Simulation summary

When holes in wurtzite CdTe (P63mc) is calculated with PBEsol on HSE06 bands + spin-orbit coupling, the conductivity effective mass along a at room temperature is 0.57 m0 and the inertial (conductivity) effective mass parallel to c at room temperature is 0.92 m0.